r²SCAN predicts that a dilute Fe solute in HfCoSi (space group Pnma) (remark: it replaces Co; with a chemical potential of -0.61 eV for the replaced atom) has a heat of solution from its element of -0.07 eV. r²SCAN predicts that a dilute Cr impurity in C54-titanium disilicide (remark: it replaces Ti; with a chemical potential of -1.59 eV for the replaced atom) has a heat of solution from its element of -0.29 eV. r²SCAN predicts that a dilute Ge impurity in ε-Ag$_{3}$Sn (remark: it replaces Sn; with a chemical potential of 0.0 eV for the replaced atom) has a heat of solution from its element of 0.49 eV. r²SCAN predicts that a dilute Al solute in SrRuO3 (space group Pnma) (remark: it replaces Ru; with a chemical potential of -1.27 eV for the replaced atom) has a heat of solution from its element of -6.82 eV.